First-principles data

We ran HSE06 hybrid DFT on S substituting for Hf (SHf) in O0.6667Hf0.1667Si0.1667 glass (site-averaged) (remark: this method missed its lab check; a learned potential made the glass) and found that its vertical transition level (+1 → 0) relative to the valence band maximum is 3.57 eV, its vertical CTL (+1 → 0) depth from the CBM is 2.36 eV, its vertical transition level (-1 → 0) relative to the valence band maximum is 0.93 eV and its vertical CTL (-1 → 0) depth from the CBM is 5.01 eV.
When Co on Si's site in amorphous Si2N2O (mean over sites) is calculated with HSE06 hybrid DFT (remark: this method missed its lab check in oxides; a learned potential made the glass), the vertical transition level (-2 → -1) relative to the valence band maximum is 1.45 eV and the vertical CTL (-2 → -1) depth from the CBM is 3.24 eV.
When Gd on Si's site in amorphous SiO2 (mean over sites) is calculated with HSE06 hybrid DFT (remark: this method missed its lab check; a learned potential made the glass; HSE06 spreads holes too much in silica), the vertical transition level (0 → -1) relative to the valence band maximum is 3.97 eV, the vertical CTL (0 → -1) depth from the CBM is 3.52 eV, the vertical transition level (-1 → 0) relative to the valence band maximum is 0.89 eV and the vertical CTL (-1 → 0) depth from the CBM is 6.60 eV.
We ran HSE06 hybrid DFT on Pd substituting for Zr (PdZr) in O0.6667Zr0.3333 glass (site-averaged) (remark: this method missed its lab check; a learned potential made the glass; only 2 of 6 sites gave a value) and found that its vertical transition level (0 → +1) relative to the valence band maximum is -0.14 eV and its vertical CTL (0 → +1) depth from the CBM is 5.33 eV.
We ran HSE06 hybrid DFT on Cd substituting for Al (CdAl) in O0.625Al0.25Hf0.125 glass (site-averaged) (remark: this method missed its lab check; a learned potential made the glass; only 1 of 6 sites gave a value) and found that its vertical transition level (-1 → 0) relative to the valence band maximum is 0.02 eV and its vertical CTL (-1 → 0) depth from the CBM is 5.86 eV.
When Sr on Zn's site in amorphous InGaZnO4 (mean over sites) is calculated with HSE06 hybrid DFT (remark: this method missed its lab check; a learned potential made the glass; only 1 of 6 sites gave a value), the vertical transition level (0 → +1) relative to the valence band maximum is -0.16 eV and the vertical CTL (0 → +1) depth from the CBM is 2.93 eV.
When electrons trapped by the film itself in O0.6667Hf0.3333 glass (site-averaged) is calculated with HSE06 hybrid DFT (remark: this method missed its lab check; a learned potential made the glass), the vertical transition level (-1 → 0) relative to the valence band maximum is 3.76 eV, the vertical CTL (-1 → 0) depth from the CBM is 1.89 eV, the vertical transition level (-2 → -1) relative to the valence band maximum is 3.82 eV and the vertical CTL (-2 → -1) depth from the CBM is 1.83 eV.
When a Cu interstitial defect (Cu(i)) in O0.6La0.2Al0.2 glass (site-averaged) is calculated with HSE06 hybrid DFT (remark: this method missed its lab check; a learned potential made the glass), the vertical transition level (+3 → +2) relative to the valence band maximum is 1.74 eV, the vertical CTL (+3 → +2) depth from the CBM is 3.53 eV, the vertical transition level (+2 → +1) relative to the valence band maximum is 3.49 eV, the vertical CTL (+2 → +1) depth from the CBM is 1.78 eV, the vertical transition level (+1 → +2) relative to the valence band maximum is 0.08 eV and the vertical CTL (+1 → +2) depth from the CBM is 5.20 eV.